Calculated properties

When Sc3O2S2 (space group R-3m) is calculated with anisotropic Eliashberg theory in PBEsol, the superconducting temperature by anisotropic Eliashberg theory is 28.7 K. We ran DFT (r2SCAN) on orthorhombic potassium thiocyanate and found that its vibrational free energy (50 K) is 73 meV/atom, its vibrational free energy (100 K) is 69 meV/atom, its vibrational free energy (200 K) is 50 meV/atom, its vibrational free energy (298 K) is 23 meV/atom, its vibrational free energy (600 K) is -96 meV/atom and its vibrational free energy (1000 K) is -307 meV/atom. We ran PBEsol+D3(BJ) on Zn5HgS6 (space group P1, triclinic) and found that its hole mass (harmonic mean over directions) is 0.504 m_e. We ran rVV10 on C4H15B11Br6Pb (space group P-1, triclinic) and found that its bulk modulus is 13 GPa. When Nb5Se4 (space group I4/m, tetragonal) is calculated with DFT (r2SCAN), the formation energy is -0.80 eV/atom. We ran DFT (r2SCAN) on Co3Rh3Pt2 (space group Pmmm, orthorhombic) and found that its formation energy is -0.05 eV/atom. We ran DFT (r2SCAN) on 4H-SiC(0001) contacted by VPt and found that its interface energy is 1.32 J/m². We ran hybrid DFT (HSE06) on UPtGa5 (space group P4/mmm) (remark: not the ground state; doubtful) and found that its net magnetic moment is 0.29 μB/atom. We ran DFT (r2SCAN) on wurtz-stannite Li2CdGeO4 and found that its elastic constant (C44) is 27.5 GPa, its elastic constant (C55) is 41.6 GPa and its elastic constant (C66) is 43.3 GPa. We ran r2SCAN+U on Li5NiSi2O8 (space group C2, monoclinic) and found that its calculated band gap is 1.42 eV. When amorphous Ta72Ba28 oxide is calculated with r2SCAN+rVV10 (remark: a learned potential made the glass), the density is 7.147 g/cm³, the Young's modulus is 69.6 GPa, the mean coordination of the cations is 6.45, the mean bond length is 2.282 Å and the formation energy is -3.17 eV/atom. When SrYb4Si5O17 (space group P21/m, monoclinic) is calculated with DFT (r2SCAN), the energy above hull is 1 meV/atom, the cohesive energy is 6.31 eV/atom, the density is 5.70 g/cm³ and the formation energy with spin-orbit coupling is -3.308 eV/atom.